Calculated properties

V2Mn [I4/mmm] by DFT-PBEsol => cell volume V 71.36 Å³, number of formula units Z 2